Within r²SCAN+rVV10, Rb2Lu2HfO6 (Cm) is found to have a low-frequency dielectric constant of 12.4.
Within PET-OMAD-S (machine-learned potential), ordered Hf0.75Ti0.25 (Pm-3m, #221) is found to have a volume of 20.3 Å3/atom.
Within DFT (PBEsol), O3-NaRhO2 (R-3m, #166) is found to have an effective mass of electrons of 0.85 m₀.
Within DFT (PBEsol), half-Heusler TiNiGe (at 6 GPa) is found to have a hole effective mass (harmonic mean over directions) of 0.879 m₀.
Within DFT (PBEsol), RhCu (P3m1, #156) is found to have an in-plane ρ0 × λ (⊥ c) of 6.498 10⁻¹⁶ Ω m² and a ρλ along the c-axis of 8.668 10⁻¹⁶ Ω m².
LiYVO4 (P4/nmm, #129) was studied in r²SCAN+U, where its max. atomic moment equals 0.71 Bohr magnetons, its Js equals 0.00 T and its min(E_non-FM) − EFM equals -62 meV per magnetic atom.
rhombohedral lanthanum nickel manganite (R-3, #148) (transition: Curie) was studied in r²SCAN+U fit to orders, Monte Carlo, where its Curie temperature from energy mapping equals 258 K. In the lab, La2NiMnO6 (double perovskite) shows a Curie temperature of 275 K.
Within r²SCAN+rVV10, ordered K0.2Na0.8Cl (I4/m, #87) is found to have a formation energy of -2.15 eV atom⁻¹.
Within Boltzmann equation in r²SCAN, CuMgVO4 (Cmcm, #63) (temperature: 300) is found to have a r2SCAN Boltzmann-equation mean phonon linewidth relative to frequency at 300 K of 13.4 %.
Within DFT (PBEsol), Ag9Cu8Ga21O36 (P-3m1, #164) (wavelength: 950, thickness: 10) is found to have a lowest of the three principal plasma energies of 0.00 eV, a ratio of the two largest principal plasma energies (smaller/larger) of 1, a spectral width of the transparent region above the lowest plasmon frequency of 1.21 eV, a reflectance R at λ = 950 nm of 69 %, a plasmonic figure of merit −ε′/ε″ at 950 nm of 2.97 and a lightness index L* of 37.
Within r²SCAN+rVV10, Cu2CoSnSe4 (I-42m) is found to have a density ρ of 5.77 g/cm³, a formation energy with respect to competing phases of 20 meV atom⁻¹ and a cohesive energy of 3.77 eV atom⁻¹. In the lab, it shows a density of 5.66 g/cm³ (tetragonal, X-ray density).
sodium hydrogen selenide (R3m, #160) (temperature: 300, carriers: holes, doping: 19) was studied in phonons at Γ and the response to a field (r²SCAN+rVV10), where its DC dielectric constant specified in the AMSET settings equals 7.4 and its effective polar optical phonon energy ħω_po equals 23 meV.